r²SCAN run on TlGd(CO3)2 in C2/c, No. 15, 155Gd Mössbauer spectrum finished: Gd IS (vs. SmPd3 source) = 0.61 mm/s, quadrupole coupling eQV_zz at the Gd site = -4.41 mm/s, EFG tensor eigenvalue Vzz for Gd = -10.0 ×10²¹ V/m², asymmetry parameter of the electric field gradient at Gd = 0.80
r²SCAN run on GdCoOsSi2 in I-4m2, No. 119, 155Gd Mössbauer spectrum finished: Gd IS (vs. SmPd3 source) = 0.49 mm/s, quadrupole coupling eQV_zz at the Gd site = -5.59 mm/s, EFG tensor eigenvalue Vzz for Gd = -12.7 ×10²¹ V/m², asymmetry parameter of the electric field gradient at Gd = 0.00